DFT results

| formula | symmetry | method | crystallographic density Dx [g/cm^3] | signed distance to the hull of all other phases (positive above) [meV/atom] | cohesion energy [eV/atom] |
|---|---|---|---|---|---|
| Lu2MgO4 | Fd-3m | r²SCAN | 7.70 | 135 | 6.58 |